Simulation summary

## YTiB4 [P6/mmm]
r²SCAN results
nearest neighbours (B–B): 1.81 Å
nearest neighbours (Ti–B): 2.40 Å
nearest neighbours (Y–B): 2.71 Å

## francium scandium selenide (FrSc5Se8) [C2/m]
r²SCAN+rVV10 results
nearest neighbours (Sc–Se): 2.62 Å
nearest neighbours (Fr–Se): 3.73 Å

## intermetallic Y4Pd3Ga [Pmm2]
r²SCAN results
nearest neighbours (Pd–Ga): 2.81 Å
nearest neighbours (Pd–Pd): 2.87 Å
nearest neighbours (Y–Pd): 2.90 Å

## intermetallic Sc5Rh6Au [Immm]
r²SCAN results
nearest neighbours (Sc–Rh): 2.68 Å
nearest neighbours (Rh–Au): 2.82 Å